crystal  space group  theory  result
ScZr2Ag  Pmma  r²SCAN  cell volume per atom 22 Å3/atom
Bi6AmO12  R-3  HSE  calculated band gap 1.0 eV